DFT results

BeCdZnTe<sub>3</sub> (space group P3m1, no. 156) / r2SCAN meta-GGA / calculated band-gap energy 1.70 eV
Os<sub>2</sub>Ge<sub>3</sub> (space group Pbcn, no. 60) / HSE06 hybrid DFT / calculated band-gap energy 1.28 eV